Computed values

* cubic Laves phase GdRh$_2$: LDA spin magnetic moment μ$_S$ on the gadolinium atom 6.95 μB